Simulation summary

[DFT-HSE06] monoclinic YCo₃O₆ (131) (C2/m, #12), terminated by 3 O, with YCo₃ beneath, from the bulk band edges: surface EA = 2.4 eV
[r2SCAN+rVV10] orthorhombic Rb₅CeO₄ (Cmmm, #65): per-atom electron population of the occupied Rb(4p) states = 5.9, occupied Rb 4p band centre relative to EF = -12.46 eV, per-atom electron population of the occupied Ce(5d) states = 1.5, occupied Ce 5d band centre relative to EF = -3.36 eV, per-atom electron population of the occupied Ce(4f) states = 0.9, occupied Ce 4f band centre relative to EF = -2.34 eV
[DFT-r2SCAN] trigonal Ca₆IrPt (P3̄1c, #163): G-modulus = 14.5 GPa, elastic modulus (E) = 36.9 GPa, Poisson ratio = 0.27, density = 3.83 g/cc, bulk modulus B = 26.5 GPa, A^U = 0.10
[DFT-r2SCAN] monoclinic NaEr(SO₄)₂ (P2₁/m, #11): electron effective mass along [010] = 0.99 m_0, electron effective mass along a = 3.8 m_0
[r2SCAN+rVV10] tetragonal PbAl₂Te₄ (P4/nbm, #125): energy above the convex hull = 15 meV atom⁻¹, cohesive energy = 3.46 eV per atom, density = 5.72 g/cc, formation energy per atom including spin-orbit coupling = -0.472 eV per atom
[DFT-r2SCAN] orthorhombic AgCdAlTeSe₂ (C222₁, #20): volume per atom = 28 A^3/atom
[DFT-r2SCAN] Zr6Al2O (Fm-3m), (111) surface: E_surf = 1.6 J/m²
[r2SCAN+rVV10] tetragonal MgHg₂CdSe₄ (I4̄2m, #121), for T = 300 K: lattice thermal conductivity along the a axis within a single 100 nm grain = 0.60 W/m·K, lattice thermal conductivity κL of an individual 100 nm crystallite along the b axis = 0.60 W/m·K, κL along c in a single 100 nm grain = 0.33 W/m·K
[DFT-r2SCAN] trirutile Al₂TeO₆: electron Fröhlich coupling constant = 1.49, electron polaron binding energy = 142 meV, electron polaron effective mass = 0.62 m_0, Fröhlich coupling constant α for holes = 2.53, hole polaron binding energy = 246 meV, hole polaron effective mass = 2.3 m_0
[r2SCAN+rVV10] Ruddlesden-Popper Ba₂ZrS₄ (001) covered by tetragonal TaMoN (001) (remark: this method failed a lab check: work of separation): interfacial work of separation = 0.914 J/m²
[PET-MAD-S 1.6 (machine-learned potential)] rhombohedral In₂Al₃P₂As₃ (R3m, #160): volume per atom = 24 A^3/atom
[DFT-HSE06] Si₀.₇₅Ge₀.₂₅/Si(110) heterojunction with Ga on an interfacial Ge or Si site, 1.19×10¹⁴ cm⁻² (remark: the alloy is an ordered stand-in): E_seg (from bulk Si) = -0.15 eV, segregation energy E_seg from the Si₀.₇₅Ge₀.₂₅ interior = 0.01 eV, dopant energy difference (Si₀.₇₅Ge₀.₂₅ interior minus Si interior) = -0.16 eV
[DFT-r2SCAN] TlBi2PuO8 (C2/m): Pu-site μ_spin magnitude (incl. SOC) = 1.01 Bohr magnetons
[DFT-r2SCAN] orthorhombic NiGe (Pnma): r.m.s. velocity on the Fermi surface = 7.02 10⁵ m/s, ħω_p,a = 5.23 eV, plasma energy along the b direction = 5.48 eV, plasma frequency for light polarized along c = 4.77 eV
[DFT-r2SCAN] tetragonal TbAu₂Al₂ (P4/nmm, #129): Tb 5d PDOS at EF (states/eV/Tb atom) = 0.83, Au 5d PDOS at EF (states/eV/Au atom) = 0.091, Al 3p PDOS at EF (states/eV/Al atom) = 0.36
[DFT-r2SCAN] cubic CsRu₂O₆ (Fd3̄m, #227): density = 5.53 g/cc, formation energy ΔEcp relative to the most competing phases = 2 meV atom⁻¹, cohesive energy = 4.59 eV per atom, electronic DOS g(EF) = 0.34 per eV per atom